crystal	symmetry	system	theory	result
CaCu2O4	I41/a	interstitial Cu	r²SCAN with HSE06 band edges	unpaired-spin count for q = +3 0.00; unpaired-spin count for q = +2 1; unpaired-spin count for q = +1 0.00; unpaired-spin count for q = 0 1
AlB2-type YbSi<sub>2</sub> (10-11) on top of cubic SrTl (110)	-	-	r²SCAN+rVV10	work of separation W<sub>sep</sub> 1.35 J m-2; shortest film–substrate distance 2.95 Å; contact potential difference (CPD) 0.940 eV
orthorhombic PtFe<sub>5</sub>	Cmmm, No. 65	-	DFT-r2SCAN	K<sub>0</sub> 191 GPa
tetragonal CdSr<sub>2</sub>O<sub>2</sub>ClBr	I4mm, No. 107	-	r²SCAN+D3(BJ)	lowest ω<sub>opt</sub>(Γ) (< 0 if imaginary) 59.38 cm⁻¹; mean electronic dielectric constant ε<sub>∞</sub> 3.667; orientationally averaged refractive index in the long-wavelength limit 1.915; birefringence (n<sub>e</sub> − n<sub>o</sub>) 0.000
monoclinic AlAg<sub>2</sub>La<sub>8</sub>	C2/m, No. 12	-	DFT-r2SCAN	optical reflectivity R at 450 nm 62 %; optical reflectivity R at 550 nm 66 %; optical reflectivity R at 633 nm 67 %; optical reflectivity R at 650 nm 67 %
rhombohedral Ir<sub>2</sub>Ni<sub>15</sub>Sc<sub>2</sub>	R-3m, No. 166	193Ir Mössbauer spectrum	DFT-r2SCAN	isomeric shift of iridium referred to Ir metal 0.84 mm/s
tetragonal Pt<sub>3</sub>RhSc<sub>2</sub>Si<sub>4</sub>	P-4m2, No. 115	-	DFT-r2SCAN	unscreened Drude plasma energy 4.38 eV; smallest principal Drude plasma energy ħω_p 4.29 eV; lowest plasmon energy 19.48 eV; solar absorptance of an opaque sample 47 %; luminous transmittance of a 10 nm thick film 28 %; hyperbolic window width 0.00 eV
orthorhombic Al<sub>3</sub>Pt<sub>5</sub>La<sub>2</sub>	Ibam, No. 72	-	DFT-r2SCAN	La-site V<sub>zz</sub> 4.51 ×10²¹ V/m²; quadrupole asymmetry parameter for lanthanum 0.64; La NQCC (absolute value) 22.5 MHz; highest ν<sub>NQR</sub>(La) 4.61 MHz